Q: What does vdW-DF3-opt2 give for Ca$_2$N (dicalcium nitride) (#166)?
A: The E$_{form}$ is -0.9 eV per atom.

Q: What does GGA-PBEsol give for Na$_2$CuAsSe$_4$ (#121)?
A: The E$_{form}$ is -0.4 eV per atom.

Q: What does revTPSS give for Y2HfN3 (I4/mmm)?
A: The E$_{form}$ is -1.8 eV per atom.

Q: What does HSE06+D3(BJ) give for Zr$_2$TaSeS$_4$Te (#8)?
A: The E$_{form}$ is -1.4 eV per atom.

Q: What does r²SCAN give for Mg$_3$Co$_2$Ga$_7$ (#15)?
A: The E$_{form}$ is -0.2 eV per atom.

Task: estimate the RPA@r²SCAN result for InAlBP3 (Cm).
Answer: E$_{form}$ -0.4 eV per atom

Q: What does r²SCAN give for LaCu (#221)?
A: The E$_{form}$ is -0.1 eV per atom.

Q: What does r²SCAN give for chalcopyrite magnesium germanium phosphide?
A: The E$_{form}$ is -0.4 eV per atom.